Within r²SCAN, MgNi2Al [No. 225] is found to have a lowest optical phonon at the zone centre (negative if imaginary) of 169.5 cm⁻¹, a mean linear thermal expansion coefficient at 300 K of 12.54 10⁻⁶/K, a mean Grüneisen parameter at 300 K of 1.717, a heat capacity at constant pressure at 300 K of 92.36 J/(mol K) and an entropy at 298.15 K of 104.64 J/(mol K).
Within PBEsol+DMFT, Ca2MnN3 [No. 2] is found to have an electronic heat capacity coefficient γ of 11.322 mJ/(mol K²).
η-Ti3N2 [No. 166] was studied in PBEsol+DMFT, where its electronic heat capacity coefficient γ equals 9.150 mJ/(mol K²).
ZrTi [No. 187] (m/n superlattice, m = 3, n = 3) was studied in PBEsol+DMFT, where its electronic heat capacity coefficient γ equals 4.428 mJ/(mol K²).
Within r²SCAN, SnV4Se8 [No. 12] is found to have an energy above hull of 26 meV/atom, a cohesive energy of 4.09 eV/atom, a states at Fermi level of 0.20 per eV per atom, an unenhanced Sommerfeld coefficient of 6.0 mJ/(mol K²), a density of 5.34 g/cm³ and a formation energy with spin-orbit coupling of -0.843 eV/atom.
LaIr2Al2 [No. 139] was studied in r²SCAN, where its energy above hull equals 59 meV/atom, its cohesive energy equals 5.98 eV/atom, its states at Fermi level equals 0.47 per eV per atom, its unenhanced Sommerfeld coefficient equals 5.60 mJ/(mol K²), its density equals 10.05 g/cm³ and its formation energy with spin-orbit coupling equals -0.890 eV/atom.
Within r²SCAN, Cu5Zn8 with Pt on 4 of 10 Cu sites is found to have a volume change on forming from the elements of -2.01 %, a heat of formation of -0.294 eV/atom and an energy above competing phases of 0.0034 eV/atom.
RbNbO(AsO4)Cl [P4/nmm] was studied in r²SCAN, where its vibrational entropy (50 K) equals 33.3 J/(mol K), its vibrational entropy (100 K) equals 86.4 J/(mol K), its vibrational entropy (200 K) equals 172.8 J/(mol K), its vibrational entropy (298 K) equals 237.6 J/(mol K), its vibrational entropy (600 K) equals 371.7 J/(mol K) and its vibrational entropy (1000 K) equals 479.7 J/(mol K).